With r2SCAN, we obtain for beta-gallia (at 10 GPa) a longest center-to-vertex distance in the Ga coordination polyhedron of 2.037 Å and a (V − V<sub>0</sub>)/V<sub>0</sub> of -5.016 %.

Calculations on V<sub>3</sub>Zn<sub>6</sub>Al<sub>2</sub>Ga [C2/m] (at 8 GPa) with r2SCAN yield a longest center-to-vertex distance in the Ga coordination polyhedron of 2.664 Å and a (V − V<sub>0</sub>)/V<sub>0</sub> of -5.198 %.